Calculated properties

r2SCAN meta-GGA predicts that Rh4Zr3Si4 [Immm, orthorhombic] has a unit cell volume of 343.6 Å³, a number of atoms in the cell of 22 and a volume per atom of 15.62 Å³.
r2SCAN meta-GGA gives Ni2SmGe2 [I4/mmm, tetragonal] a unit cell volume of 163.1 Å³ and a number of formula units Z of 2.
r2SCAN meta-GGA gives InHg2CuS4 [I-4, tetragonal] a unit cell volume (Z = 2) of 375.7 Å³ and a volume per atom of 23.48 Å³.
HSE06 hybrid DFT predicts that Li5Mg [P-62m, hexagonal] has a unit cell volume of 123.2 Å³ and a number of formula units Z of 1.
r2SCAN meta-GGA predicts that CoIrPt [I4mm] has a unit cell volume (6 atoms) of 81.42 Å³.
DFT (PBEsol) gives Hg2Cd3SSe4 [R3m] a unit cell volume (hexagonal axes) of 834.9 Å³ and a number of formula units Z of 3.
r2SCAN meta-GGA predicts that InHf2N3 [P-3m1] has a unit cell volume (6 atoms) of 84.72 Å³ and a volume per atom of 14.12 Å³.
DFT (PBEsol) gives Ca2Ge2Bi [P4/mbm, tetragonal] a unit cell volume (10 atoms) of 250.2 Å³.
DFT (PBEsol) predicts that GaIn2BP4 [Pmm2, orthorhombic] has a unit cell volume of 160.4 Å³ and a number of atoms in the cell of 8.
EAM (force field) predicts that WZr3 [Immm, orthorhombic] has a unit cell volume (8 atoms) of 166.0 Å³.
r2SCAN meta-GGA predicts that Nb3TiHf [Cmcm, orthorhombic] has a unit cell volume of 372.6 Å³ and a number of atoms in the cell of 20.
PET-OMAD-S (machine-learned potential) gives ZrTaN [P4/nmm, tetragonal] a unit cell volume (Z = 2) of 87.25 Å³.
r2SCAN meta-GGA gives CuAg3La4 [P4/mmm, tetragonal] a unit cell volume (Z = 1) of 214.8 Å³ and a volume per atom of 26.84 Å³.
MACE-MPA-0 (machine-learned potential) predicts that Zn2PtY3 [P4/mmm, tetragonal] has a unit cell volume of 133.9 Å³, a number of formula units Z of 1 and a volume per atom of 22.32 Å³.
OFR2 predicts that Cu2Rh4Zr5Hf [I4mm, tetragonal] has a unit cell volume of 411.6 Å³, a number of atoms in the cell of 24 and a volume per atom of 17.15 Å³.
r2SCAN meta-GGA gives Al3IrHf2 [R-3m, rhombohedral] a unit cell volume (hexagonal axes, 18 atoms) of 298.7 Å³.
r2SCAN meta-GGA gives TiCu2Al [Fm-3m] a unit cell volume (Z = 4) of 214.9 Å³.
r2SCAN meta-GGA predicts that anti-ThCr2Si2-type BiLa2O2 has a unit cell volume (10 atoms) of 236.5 Å³.
MACE-MPA-0 (machine-learned potential) predicts that Ag2CdAlTe4 [C2] has a unit cell volume of 535.7 Å³, a number of atoms in the cell of 16 and a volume per atom of 33.48 Å³.
r2SCAN+rVV10 gives NiZn7Mg24Te32 [R3m, rhombohedral] a unit cell volume (hexagonal axes, Z = 3) of 6136 Å³.
r2SCAN meta-GGA predicts that Rh4CrGe2 [R-3m, rhombohedral] has a unit cell volume (hexagonal axes) of 304.9 Å³, a number of atoms in the cell of 21 and a volume per atom of 14.52 Å³.
r2SCAN+D3(BJ) gives Pt2S2SeTe [Pm, monoclinic] a unit cell volume of 121.6 Å³ and a number of formula units Z of 1.
r2SCAN+rVV10 predicts that Re6Te3Se8 [P1, triclinic] has a unit cell volume of 422.3 Å³ and a number of formula units Z of 1.
r2SCAN+SOC gives ZnAu2SiS2Te2 [C2, monoclinic] a unit cell volume of 423.5 Å³ and a number of atoms in the cell of 16.
DFT (PBEsol) gives CuRhTi [Cmcm, orthorhombic] a unit cell volume of 161.5 Å³ and a number of formula units Z of 4.
rVV10 gives SnHfS2Te2 [P3m1, trigonal] a unit cell volume of 167.4 Å³ and a number of atoms in the cell of 6.
HSE06 hybrid DFT predicts that Al3CoIr2Ti3 [P-62m, hexagonal] has a unit cell volume of 131.0 Å³ and a number of formula units Z of 1.
r2SCAN+rVV10 predicts that W2TiMoTe8 [P3m1] has a unit cell volume (12 atoms) of 315.9 Å³ and a volume per atom of 26.33 Å³.
BLYP predicts that ZnPdPtSc [I-4m2, tetragonal] has a unit cell volume of 135.7 Å³ and a number of atoms in the cell of 8.
MACE-MPA-0 (machine-learned potential) predicts that AgNaH2O2 [C2, monoclinic] (remark: doubtful: it relaxed to a cell whose proportions differ from the given one's by over 8%) has a unit cell volume (12 atoms) of 155.2 Å³.
r2SCAN+rVV10 predicts that IrSn7Ag16Te16Se8 [Pm, monoclinic] has a unit cell volume of 1457 Å³, a number of formula units Z of 1 and a volume per atom of 30.36 Å³.
r2SCAN meta-GGA gives PbHgRh3S2 [R-3m, rhombohedral] a unit cell volume (hexagonal axes, 21 atoms) of 392.9 Å³.